Computed values

r²SCAN with HSE06 band edges gives Ti on Zr's site in Pb4Zr3TiO12 (P1) (site 1a at 0.14 0.69 0.37, in the growth that favours it most) a formation energy with Fermi level at valence band top (charge 0) of 0.02 eV, a formation energy with Fermi level at valence band top (charge -1) of 3.50 eV and a formation energy with Fermi level at valence band top (charge -2) of 7.10 eV.
revTPSS gives CdCr2Se4 spinel an isotropic shear modulus of 24.4 GPa, an isotropic Young's modulus of 65.6 GPa, an isotropic Poisson's ratio of 0.346, an elastic constant C11 of 91.8 GPa, an elastic constant C12 of 60.9 GPa and an elastic constant C13 of 60.9 GPa.